| Compound | Symmetry | Method | Result | experimental value |
|---|---|---|---|---|
| CaN2F2 | C2/m | r²SCAN+rVV10 shifted to the HSE06 gap | refractive index at 589 nm (at 38° from a) 1.37; refractive index at 589 nm (along b) 1.38; refractive index at 589 nm (at 47° from c) 1.48 | - |
| Y2Cu2O2TeSe | P4mm, No. 99 | r²SCAN shifted to the HSE06 gap | refractive index at 589 nm (across c) 3.03; refractive index at 589 nm (along c) 2.87 | - |
| C32H32N2O3 | C2, No. 5 | r²SCAN+rVV10 shifted to the HSE06 gap | refractive index at 589 nm (at 18° from c) 1.80; refractive index at 589 nm (along b) 1.87; refractive index at 589 nm (at 13° from a) 1.90 | - |
| Rb2Sb4S7 | P-1 | r²SCAN+rVV10 shifted to the HSE06 gap | refractive index at 589 nm (at 48° from c) 2.48; refractive index at 589 nm (at 8° from b) 2.86; refractive index at 589 nm (at 44° from c) 2.99 | - |
| KSrYCl6 | P-31c, No. 163 | r²SCAN+rVV10 shifted to the HSE06 gap | refractive index at 589 nm (across c) 1.65; refractive index at 589 nm (along c) 1.63 | - |
| K3Mo4O13F·3H2O | P-1, No. 2 | r²SCAN shifted to the HSE06 gap | refractive index at 589 nm (at 30° from c) 1.90; refractive index at 589 nm (at 59° from b) 1.93; refractive index at 589 nm (at 31° from b) 1.95 | - |
| CsLaO2 | P63/mmc | r²SCAN shifted to the HSE06 gap | refractive index at 589 nm (across c) 1.98; refractive index at 589 nm (along c) 1.92 | - |
| MoI3 | P63/mcm, No. 193 | r²SCAN+U+rVV10 shifted to the HSE06 gap | refractive index at 589 nm (across c) 2.44; refractive index at 589 nm (along c) 2.61 | - |
| Y2GeRuO8 | C2, No. 5 | r²SCAN shifted to the HSE06 gap | refractive index at 589 nm (along b) 2.37; refractive index at 589 nm (perpendicular to the ab plane) 2.66; refractive index at 589 nm (along a) 2.84 | - |
| C9H11Br2NO2 | P-1 | r²SCAN+rVV10 shifted to the HSE06 gap | refractive index at 589 nm (at 30° from a) 1.67; refractive index at 589 nm (at 37° from b) 1.77; refractive index at 589 nm (at 34° from c) 1.84 | - |
| LiSrSmS3 | C2/m, No. 12 | r²SCAN shifted to the HSE06 gap | refractive index at 589 nm (along c) 2.34; refractive index at 589 nm (perpendicular to the bc plane) 2.39; refractive index at 589 nm (along b) 2.40 | - |
| C9H3N3 | P21, No. 4 | r²SCAN+rVV10 shifted to the HSE06 gap | refractive index at 589 nm (at 26° from a) 1.51; refractive index at 589 nm (along b) 1.97; refractive index at 589 nm (at 26° from c) 2.03 | - |
| NiMnO2(OH) | Cmc21, No. 36 | r²SCAN+U shifted to the HSE06 gap | refractive index at 589 nm (along a) 2.21; refractive index at 589 nm (along b) 2.13; refractive index at 589 nm (along c) 1.95 | - |
| Cs2SrCl4 | Pbam, No. 55 | r²SCAN+rVV10 shifted to the HSE06 gap | refractive index at 589 nm (along a) 1.62; refractive index at 589 nm (along b) 1.61; refractive index at 589 nm (along c) 1.62 | - |
| C24H18N10O10 | P-1, No. 2 | r²SCAN+rVV10 shifted to the HSE06 gap | refractive index at 589 nm (at 36° from b) 1.53; refractive index at 589 nm (at 40° from a) 1.99; refractive index at 589 nm (at 36° from c) 2.12 | - |
| RbPbYO3 | P21/m, No. 11 | r²SCAN+rVV10 shifted to the HSE06 gap | refractive index at 589 nm (at 15° from a) 2.03; refractive index at 589 nm (at 18° from c) 2.12; refractive index at 589 nm (along b) 2.15 | - |
| C9H15NO7S | P1, No. 1 | r²SCAN+rVV10 shifted to the HSE06 gap | refractive index at 589 nm (at 32° from a) 1.57; refractive index at 589 nm (at 31° from b) 1.60; refractive index at 589 nm (nearly perpendicular to the ab plane) 1.62 | - |
| C10H5BrF6O3S | P-1, No. 2 | r²SCAN+rVV10 shifted to the HSE06 gap | refractive index at 589 nm (at 28° from b) 1.55; refractive index at 589 nm (at 45° from a) 1.80; refractive index at 589 nm (at 45° from c) 1.87 | - |
| Na2AgF6 | P21/c, No. 14 | r²SCAN shifted to the HSE06 gap | refractive index at 589 nm (along b) 1.78; refractive index at 589 nm (along c) 1.81; refractive index at 589 nm (perpendicular to the bc plane) 1.88 | - |
| V2O3 | P-1 | r²SCAN+U shifted to the HSE06 gap | refractive index at 589 nm (at 34° from a) 2.39; refractive index at 589 nm (at 48° from c) 2.58; refractive index at 589 nm (at 13° from b) 2.63 | - |
| Pb2TmSbO6 | C2/m, No. 12 | r²SCAN shifted to the HSE06 gap | refractive index at 589 nm (at 52° from c) 2.33; refractive index at 589 nm (along b) 2.33; refractive index at 589 nm (at 17° from a) 2.34 | - |
| CoWTeO6 | P21212, No. 18 | r²SCAN+U+rVV10 shifted to the HSE06 gap | refractive index at 589 nm (along a) 2.25; refractive index at 589 nm (along b) 2.30; refractive index at 589 nm (along c) 2.11 | - |
| CsAlThS4 | P21/m, No. 11 | r²SCAN+rVV10 shifted to the HSE06 gap | refractive index at 589 nm (perpendicular to the ab plane) 2.26; refractive index at 589 nm (along b) 2.33; refractive index at 589 nm (along a) 2.35 | - |
| C12H13NO5 | P-1, No. 2 | r²SCAN+rVV10 shifted to the HSE06 gap | refractive index at 589 nm (at 40° from a) 1.51; refractive index at 589 nm (at 14° from c) 1.88; refractive index at 589 nm (at 52° from a) 2.05 | - |
| C20H18S2 | Cmc21, No. 36 | r²SCAN+rVV10 shifted to the HSE06 gap | refractive index at 589 nm (along a) 2.08; refractive index at 589 nm (along b) 1.76; refractive index at 589 nm (along c) 1.85 | - |
| marcasite FeS2 | Pnnm | r²SCAN shifted to the HSE06 gap | refractive index at 589 nm (along a) 3.94; refractive index at 589 nm (along b) 3.79; refractive index at 589 nm (along c) 3.58 | FeS2 (Pa-3): refractive index = 3.07 |
| Zn2MnTe3 | P3m1 | r²SCAN+rVV10 shifted to the HSE06 gap | refractive index at 589 nm (across c) 2.96; refractive index at 589 nm (along c) 2.92 | - |
| TlCu2Br2Cl | Cmcm, No. 63 | r²SCAN+rVV10 shifted to the HSE06 gap | refractive index at 589 nm (along a) 2.18; refractive index at 589 nm (along b) 2.10; refractive index at 589 nm (along c) 2.22 | - |
| KMn2Cl6 | C2/m, No. 12 | r²SCAN+U+rVV10 shifted to the HSE06 gap | refractive index at 589 nm (at 36° from a) 1.74; refractive index at 589 nm (at 33° from c) 1.71; refractive index at 589 nm (along b) 2.31 | - |
| 1:2 ordered perovskite Ba3CoNb2O9 | - | r²SCAN+U shifted to the HSE06 gap | refractive index at 589 nm (across c) 2.24; refractive index at 589 nm (along c) 2.22 | - |
| C26H36CoN2O14 | P-1, No. 2 | r²SCAN+rVV10 shifted to the HSE06 gap | refractive index at 589 nm (at 10° from a) 1.47; refractive index at 589 nm (at 43° from c) 1.72; refractive index at 589 nm (at 47° from c) 1.78 | - |
| K2SnI2Br2 | C2/m, No. 12 | r²SCAN+rVV10 shifted to the HSE06 gap | refractive index at 589 nm (nearly perpendicular to the bc plane) 2.04; refractive index at 589 nm (along b) 2.23; refractive index at 589 nm (at 4° from c) 2.24 | - |